Computed values

| crystal | symmetry | functional | computed onset above band gap [eV] | onset of direct absorption at 10 per μm [eV] | direct absorption at 589 nm [per μm] | efficiency of an ideal solar cell 0.5 μm thick by direct absorption [%] |
|---|---|---|---|---|---|---|
| CuMg2IrO6 | P1 | r2SCAN shifted to the HSE06 gap | 0.15 | 1.75 | 67 | 25.8 |